DFT results

[r2SCAN meta-GGA] Cu4Zn3Ga in P4/mmm: width of the hyperbolic region = 0.00 eV, mean imaginary dielectric constant ε₂ due to interband transitions at wavelengths of 800 to 2500 nm = 7.1
[r2SCAN meta-GGA] Rb8Au5Br in I-4: DOS at EF with SOC = 0.66 per eV per atom
[r2SCAN meta-GGA] PbMg4SeTe4 in I4/mmm: average volume per atom = 27 Å^3/atom
[HSE06 with spin–orbit coupling] Ag2GeP2 in I-42d, holes: Seebeck coefficient α for a doping density of 1e+18/cm³ at 600 K = 80 uV/K, Seebeck coefficient α for a doping density of 1e+19/cm³ at 600 K = 183 uV/K, Seebeck coefficient α for a doping density of 1e+20/cm³ at 600 K = 70 uV/K
[r2SCAN with HSE06 band edges] crystalline Ag3Ni–a-ZrO2 interface, with 2 O/nm² at the interface (remark: a learned potential made the glass; doubtful): p-type Schottky barrier height = 2.799 eV
[r2SCAN+rVV10] Cs8CmO6 in P-1: formation energy relative to the convex hull = 38 meV atom⁻¹, energy of cohesion = 3.42 eV atom⁻¹, D_calc = 5.72 g/cc, total magnetization = 6 μB per formula unit, SOC-corrected formation energy = -1.601 eV atom⁻¹
[r2SCAN meta-GGA] stannite Cu2HgSnSe4 in I-42m, dilute Zn solute (remark: it replaces Hg): solution energy at the solubility limit = 0.14 eV, ΔV = -12.5 Å³ per solute atom
[DFT-LDA] InAlAsSb in Pmn21, (110) surface, 7.5 Å film (remark: doubtful: it includes the strain energy of another functional's geometry): surface energy σ = 0.6 J m⁻²
[r2SCAN meta-GGA] Sc3SbO7 in C222_1: calculated band gap = 4.1 eV
[HSE06 hybrid DFT] Ba3SrTa2O9 in P6_3/m, +1.6% biaxial strain in the (0001) plane: (0001) out-of-plane strain = -1.803 %
[r2SCAN+rVV10 shifted to the HSE06 gap] YCmSe3 in Cmcm: long-wavelength index of refraction = 2.79, electronic part of the relative permittivity (εel) = 7.76, real part of the complex refractive index at 589 nm = 3.25, birefringence in the long-wavelength limit = 0.111, double refraction for 589 nm light = 0.428, direct absorption edge (α = 1 μm⁻¹) = 2.05 eV
[r2SCAN+rVV10] ThPo2 in P-3m1, temperature: 300: r2SCAN Boltzmann-transport lattice thermal conductivity κl along the best-conducting direction at 300 K = 4.22 W/m-K, Tr(κL)/3 of the isotopically pure material at 300 K (BTE, r2SCAN functional) = 3.16 W/m-K, four-phonon scattering fraction for heat-carrying modes at 300 K from the Boltzmann transport equation with r2SCAN = 12.8 %, r2SCAN BTE mean free path Λ50 at 50% thermal conductivity accumulation at 300 K = 45.1 nm, r2SCAN-BTE κl ∥ a at 300 K = 4.22 W/m-K, b-axis κl at T = 300 K obtained by solving the BTE with the r²SCAN functional = 4.22 W/m-K